First-principles data

Crystal & Space group & Case & Method & Result \\
\hline
silver hafnium fluoride (Ag$_3$HfF$_9$) & Cc & - & r²SCAN & average Bader charge of Ag 1.15 e; average Bader charge of Hf 2.90 e; average Bader charge of F -0.71 e \\
KGe$_2$Cl$_6$ & C2/m & - & r2SCAN+rVV10 & unscreened Drude plasma energy 3.04 eV; smallest principal value of unscreened ħω_p 0.06 eV; lowest plasmon frequency 2.85 eV; interband threshold energy E$_{ib}$ 4.40 eV; width of the transparency window above the plasmon 1.56 eV; solar absorptance of an opaque sample 66 % \\
Pt6InBi & P4/mmm & - & HSE & calculated electronic band gap 0.00 eV \\
silver palladium tin fluoride (Ag$_2$PdSnF$_8$) & P-1 & (010) face, outermost layer Ag, subsurface F, from the bulk band edges & HSE & surface electron affinity (EA) 4.64 eV \\
TiVO4(NO3) & Pmmn & - & r2SCAN+rVV10 & crystallographic density D$_x$ 2.68 g/cm3; energy above the lowest-energy combination of other phases 9 meV/atom; cohesive energy 5.43 eV per atom \\
P4/nmm SnO(001) on Fm-3m SrSe(100) & - & - & r2SCAN+rVV10 & separation work 0.277 J/m2; shortest nearest-neighbour distance across the interface 3.54 Å; interface dipole 0.176 eV \\
titanite-type CaGe$_2$O$_5$ & C2/c & V$_{\mathrm{Ca}}$, defect formation energy minimized over growth conditions & r2SCAN with HSE06 band edges & defect formation energy of the +2 charge state for E$_F$ at the valence band edge 3.87 eV; defect formation energy of the +1 charge state for E$_F$ at the valence band edge 4.05 eV; defect formation energy of the -1 charge state for E$_F$ at the valence band edge 5.23 eV; defect formation energy of the -2 charge state for E$_F$ at the valence band edge 6.83 eV \\
Cs$_5$H$_2$F$_3$ & C2/m & - & r2SCAN+rVV10 & hole effective mass along b 2.2 m_e; hole effective mass at 14 degrees from the direction perpendicular to the ab plane 16 m_e; effective mass of holes at 14° to the a-axis 37 m_e \\
ordered Nb$_3$In$_{0.25}$Al$_{0.75}$ & Pmmm & - & r²SCAN & net magnetization 0.00 μB/atom \\
BaHfAs$_2$O$_8$ & P-3 & Sb$_{\mathrm{As}}$, on 1 of 6 sublattice sites & PET-OMat-S (machine-learned potential) & substitution energy E$_{sub}$ 0.89 eV \\
magnesium zirconium oxide (Mg$_2$Zr$_5$O$_{12}$) & P-1 & - & r²SCAN & net magnetization 0.00 μB/atom \\
Bi(0001)/monolayer ZrNCl junction & - & - & r2SCAN+rVV10 & W$_{ad}$ (unrelaxed) 0.218 J/m2; vertical distance between the monolayer and the surface 3.433 Å; contact work function 4.148 eV; shift of the vacuum level caused by the 2D overlayer 0.597 eV \\